Computed values

HSE06 gives Cs2AlGaC4O12 [No. 2] a unit cell volume of 270.2 Å³, a number of atoms in the cell of 20 and a volume per atom of 13.51 Å³.
r2SCAN predicts that SrRuGa3 [No. 12] has a volume of the unit cell of 403.8 Å³ and a number of atoms in the cell of 20.
HSE06 gives ThCr2Si2-type BaPd2As2 [I4/mmm] a unit cell volume (Z = 2) of 209.1 Å³.
r²SCAN+rVV10 predicts that RbAuSe [No. 63] has a volume of the unit cell (Z = 4) of 375.1 Å³.
LDA predicts that zinc-blende SiGe [No. 216] has a cell volume V of 167.5 Å³, a number of atoms in the cell of 8 and a volume per atom of 20.93 Å³.
r²SCANh gives InSbSe [No. 156] a cell volume (6 atoms) of 200.0 Å³.
r2SCAN gives RbICl [No. 2] a unit-cell volume of 248.6 Å³ and a number of atoms in the cell of 6.
MACE-MPA-0 (machine-learned potential) gives Ti2N2O [Cc] a unit cell volume of 213.1 Å³, a number of atoms in the cell of 20 and a volume per atom of 10.66 Å³.